YTi2Rh2 (I4/mmm), neutral H interstitial, 25-atom cell
functional: HSE06
electronic DOS in a window of about ±0.4 eV centered on the Fermi energy: 0.699 states/eV per atom

Ba2ThS6 (P42/nmc)
functional: r2SCAN and r2SCAN+rVV10
static dielectric constant: 13.0

Al1 Ga2 Mn3(102) surface (P4/mmm)
functional: r2SCAN
surface energy γ: 1.47 J/m²

InBr3 (C2/m)
functional: HSE06
theoretical smallest valence-to-conduction band separation at the same k-point: 4.02 eV

Si2 Te1 (Cmcm)
functional: r2SCAN+rVV10
bulk elastic modulus: 38 GPa

MgInGaTe4 (I-4)
functional: PBEsol
lowest zone-center optical phonon frequency (negative if imaginary): 50.64 cm⁻¹

C1 O8 Si3 (C2)
functional: r2SCAN
Voigt–Reuss–Hill shear modulus: 25.41 GPa
polycrystalline Young's modulus (Hill): 67.25 GPa
polycrystalline Poisson's ratio ν (Hill average): 0.324
polycrystalline longitudinal elastic wave velocity v_l: 6.637 km s⁻¹
transverse elastic wave velocity in the polycrystal: 3.390 km s⁻¹

Cl3 Cu3 Gd1 H6 O6 (P3̄m1)
functional: r2SCAN+U
mean combined spin moment of each Gd atom and the polarization it induces: 7 Bohr magnetons
mean combined spin moment of each Cu atom and the polarization it induces: 1 Bohr magnetons